First-principles data

TiNbC (space group R-3m) by r2SCAN => unit cell volume (hexagonal axes) 246.7 Å³, number of formula units Z 6, volume per atom 13.71 Å³
DyInNi<sub>2</sub> (space group Pmma) by r2SCAN+rVV10 => unit cell volume (8 atoms) 137.8 Å³
trigonal barium disilicide (space group P$\bar{3}$m1) by PBEsol => unit cell volume 73.88 Å³, number of atoms in the cell 3
Hf$_{4}$AlN$_{3}$ (hafnium aluminum nitride) (space group P6$_{3}$/mmc) by PW91 => unit cell volume 221.5 Å³, number of formula units Z 2
Ba4Ag3Ge20 (space group Pm-3n) by HSE06+D3 => unit cell volume 1231 Å³, number of formula units Z 2
Pt$_{5}$InAs (platinum indium arsenide) (space group P4/mmm) by PET-OMat-S (machine-learned potential) => unit cell volume 117.8 Å³, number of atoms in the cell 7
Pb4S2SeTe (space group P4mm) by SevenNet-0 (machine-learned potential) => unit cell volume 242.0 Å³, number of atoms in the cell 8, volume per atom 30.25 Å³
RbLa$_{2}$Ti$_{2}$TaO$_{10}$ (space group P4mm) by r2SCAN => unit cell volume 227.4 Å³, number of atoms in the cell 16, volume per atom 14.21 Å³
PtHg2 (space group P4/mmm) by vdW-DF2 => unit cell volume 76.33 Å³, number of atoms in the cell 3
Pu$_{3}$Ge (plutonium germanide) (space group P4mm) by PBEsol => unit cell volume (Z = 1) 82.25 Å³
Mg2CoAl (space group P63/mmc) by LDA => unit cell volume 127.4 Å³, number of formula units Z 2
CaCu3 (space group R-3m) by PBEsol => unit cell volume (hexagonal axes) 211.7 Å³, number of atoms in the cell 12
Ca$_{3}$Mo$_{2}$O$_{7}$ (calcium molybdenum oxide) (space group I4/mmm) by r2SCAN => unit cell volume (24 atoms) 302.3 Å³, volume per atom 12.60 Å³
zircon-type scandium orthophosphate (space group I4$_{1}$/amd) by PBE => unit cell volume 259.3 Å³, number of atoms in the cell 24
LiSrNiF$_{6}$ (lithium strontium nickel fluoride) (space group P$\bar{3}$1c) by r2SCAN+U => unit cell volume (18 atoms) 238.5 Å³
Ni-Pd-Sn compound NiPdSn$_{8}$ (space group C222) by SevenNet-0 (machine-learned potential) => unit cell volume 479.9 Å³, number of atoms in the cell 20
BaMg$_{11}$Zn$_{12}$Se$_{24}$ (barium magnesium zinc selenide) (space group Pm) by HSEsol => unit cell volume (Z = 1) 1182 Å³
lithium perrhenate (space group P6$_{3}$mc) by r2SCAN => unit cell volume (Z = 2) 300.2 Å³
LaSnSiSb (space group Pmmm) by TM => unit cell volume (Z = 1) 96.80 Å³
TiTaC$_{2}$ (titanium tantalum carbide) (space group R3m) by r2SCAN+rVV10 => unit cell volume (hexagonal axes) 130.7 Å³, number of formula units Z 3
NbSe2 (space group P-62c) by r2SCAN+rVV10 => unit cell volume 1822 Å³, number of formula units Z 26
In-Ga-Sn compound In$_{2}$Ga$_{4}$Sn$_{3}$ (space group C2/m) by r2SCAN => unit cell volume 426.8 Å³, number of formula units Z 2
In3AlO6 (space group R3) by SevenNet-l3i5 (machine-learned potential) => unit cell volume (hexagonal axes) 358.5 Å³, number of formula units Z 3
Zr3NiIrCuAl3 (space group P-6) by r2SCAN => unit cell volume 149.3 Å³, number of atoms in the cell 9